r²SCAN predicts that Y5Al2As [I4/mcm] has a formation energy from the elements of -0.62 eV atom⁻¹.
PBE0 gives the Ga-Ge pair (Ga_Zr–Ge_Zr) in monoclinic zirconia (remark: a level of Ga_Zr–Ge_Zr may be missing) a (0/-1) defect level above the top of the valence band of 1.26 eV and a (-1/-3) defect level above the top of the valence band of 4.27 eV.